First-principles data

We ran r2SCAN+rVV10 on AlI2Br in #12 and found that its conventional cell volume is 630.4 Å³ and its number of formula units Z is 4.

We ran r2SCAN+U+rVV10 on MnIF in #14 and found that its conventional cell volume (Z = 4) is 286.2 Å³ and its volume per atom is 23.85 Å³.

We ran r2SCAN+rVV10 on Rb2TeSe4 in #12 and found that its conventional cell volume (14 atoms) is 448.3 Å³ and its volume per atom is 32.02 Å³.

When Hf2TiN4 in #55 is calculated with r2SCAN meta-GGA, the conventional cell volume is 154.7 Å³ and the number of formula units Z is 2.